First-principles data

- orthorhombic TlAg$_2$AsS$_4$ (space group I222): r2SCAN As quadrupolar coupling magnitude 6.12 MHz, highest nuclear quadrupole resonance frequency of arsenic 3.09 MHz, S-site V$_{zz}$ 20.1 ×10²¹ V/m², sulfur electric field gradient (EFG) asymmetry parameter 0.39, S quadrupolar coupling magnitude 33.8 MHz, highest nuclear quadrupole resonance frequency of sulfur 17.3 MHz
- SrV2O2F8 (space group C2/m): r2SCAN+rVV10 V quadrupolar coupling magnitude 1.90 MHz, highest nuclear quadrupole resonance frequency of vanadium 0.379 MHz, O-site V$_{zz}$ -1.30 ×10²¹ V/m², oxygen electric field gradient (EFG) asymmetry parameter 0.47, O quadrupolar coupling magnitude 0.805 MHz, highest nuclear quadrupole resonance frequency of oxygen 0.232 MHz
- BaAu2GaAl (space group P4/nmm): r2SCAN Ga quadrupolar coupling magnitude 9.11 MHz, highest nuclear quadrupole resonance frequency of gallium 4.56 MHz, Al-site V$_{zz}$ -0.58 ×10²¹ V/m², aluminum electric field gradient (EFG) asymmetry parameter 0.00, Al quadrupolar coupling magnitude 2.05 MHz, highest nuclear quadrupole resonance frequency of aluminum 0.615 MHz
- KTc2O2F9 (space group P2/c): r2SCAN+rVV10 Tc quadrupolar coupling magnitude 59.8 MHz, highest nuclear quadrupole resonance frequency of technetium 9.97 MHz, O-site V$_{zz}$ -4.39 ×10²¹ V/m², oxygen electric field gradient (EFG) asymmetry parameter 0.09, O quadrupolar coupling magnitude 2.72 MHz, highest nuclear quadrupole resonance frequency of oxygen 0.814 MHz
- tetragonal Mn$_2$NiRhN (space group P4/mmm): r2SCAN Ni quadrupolar coupling magnitude 6.29 MHz, highest nuclear quadrupole resonance frequency of nickel 3.15 MHz, Rh-site V$_{zz}$ 3.58 ×10²¹ V/m², rhodium electric field gradient (EFG) asymmetry parameter 0.00, N-site V$_{zz}$ 2.40 ×10²¹ V/m², nitrogen electric field gradient (EFG) asymmetry parameter 0.00
- Na4La3ScTe8 (space group R-3m): r2SCAN+rVV10 Sc quadrupolar coupling magnitude 1.17 MHz, highest nuclear quadrupole resonance frequency of scandium 0.250 MHz
- monoclinic Zr$_2$Ru$_3$Ga$_2$ (space group C2/m): r2SCAN Ga quadrupolar coupling magnitude 35.6 MHz, highest nuclear quadrupole resonance frequency of gallium 17.8 MHz
- Sr2CaCl6 (space group P42/mnm): r2SCAN+rVV10 Ca quadrupolar coupling magnitude 0.753 MHz, highest nuclear quadrupole resonance frequency of calcium 0.144 MHz
- monoclinic Sr$_2$BiSnO$_6$ (space group P2$_1$/c): r2SCAN Bi quadrupolar coupling magnitude 32.4 MHz, highest nuclear quadrupole resonance frequency of bismuth 5.00 MHz, Sn-site V$_{zz}$ 1.51 ×10²¹ V/m², tin electric field gradient (EFG) asymmetry parameter 0.35
- triclinic C$_{13}$H$_{17}$ClN$_2$O$_3$S (space group P-1): r2SCAN+rVV10 Cl quadrupolar coupling magnitude 64.7 MHz, highest nuclear quadrupole resonance frequency of chlorine 32.4 MHz
- cubic Sr$_2$NbMoO$_6$ (space group Fm-3m): r2SCAN+U Nb quadrupolar coupling magnitude 1.77 MHz, highest nuclear quadrupole resonance frequency of niobium 0.295 MHz, Mo-site V$_{zz}$ -0.07 ×10²¹ V/m², molybdenum electric field gradient (EFG) asymmetry parameter 0.00, Mo quadrupolar coupling magnitude 0.037 MHz, highest nuclear quadrupole resonance frequency of molybdenum 0.011 MHz
- CrPt9Sb2 (space group P4/mmm): r2SCAN Sb quadrupolar coupling magnitude 18.2 MHz, highest nuclear quadrupole resonance frequency of antimony 5.46 MHz
- monoclinic Sr$_4$SbAsBr$_2$ (space group P2/m): r2SCAN+rVV10 As quadrupolar coupling magnitude 35.3 MHz, highest nuclear quadrupole resonance frequency of arsenic 18.1 MHz
- tetragonal SrAu$_2$Zn$_4$ (space group P4$_2$/mnm): r2SCAN Zn quadrupolar coupling magnitude 11.8 MHz, highest nuclear quadrupole resonance frequency of zinc 3.51 MHz
- hexagonal Y$_3$Ni$_2$PdAl$_3$ (space group P-62m): r2SCAN Al quadrupolar coupling magnitude 0.366 MHz, highest nuclear quadrupole resonance frequency of aluminum 0.109 MHz
- NiPdZn2 (space group P4/mmm): r2SCAN Pd quadrupolar coupling magnitude 82.2 MHz, highest nuclear quadrupole resonance frequency of palladium 24.7 MHz, Zn-site V$_{zz}$ -1.64 ×10²¹ V/m², zinc electric field gradient (EFG) asymmetry parameter 0.63, Zn quadrupolar coupling magnitude 4.83 MHz, highest nuclear quadrupole resonance frequency of zinc 1.36 MHz